First-principles data

hybrid DFT (HSE06) predicts that Pb5Te4Se (I4/mmm) has a complexity factor of the electrons in HSE06 of 4.4, an electron mass in HSE06, in the lightest direction of 0.05 mₑ, an electron mass in HSE06, in the heaviest direction of 0.05 mₑ, a least vertical distance from the electrons' band to the next, near its edge, in HSE06 of 0.36 eV, an assured complexity factor of the electrons in HSE06 of 4.4 and an assured density-of-states mass of the electrons in HSE06 of 0.14 mₑ.

hybrid DFT (HSE06) predicts that GaSiTe (R-3m) has a complexity factor of the electrons in HSE06 of 6.5, an electron mass in HSE06, in the lightest direction of 0.24 mₑ, an electron mass in HSE06, in the heaviest direction of 0.26 mₑ, a least vertical distance from the electrons' band to the next, near its edge, in HSE06 of 0.19 eV, an assured complexity factor of the electrons in HSE06 of 6.5 and an assured density-of-states mass of the electrons in HSE06 of 0.88 mₑ.

hybrid DFT (HSE06) predicts that CuTaO3 (C2/m) has a complexity factor of the electrons in HSE06 of 2.7, an electron mass in HSE06, in the lightest direction of 2.14 mₑ, an electron mass in HSE06, in the heaviest direction of 47.97 mₑ, a least vertical distance from the electrons' band to the next, near its edge, in HSE06 of 0.43 eV, an assured complexity factor of the electrons in HSE06 of 2.3 and an assured density-of-states mass of the electrons in HSE06 of 6.14 mₑ.